r2SCAN predicts that rutile IrO2 has a cell volume V (Z = 2) of 64.56 Å³. r2SCAN gives Mo2Be (I4/mcm) a cell volume V (Z = 4) of 155.6 Å³.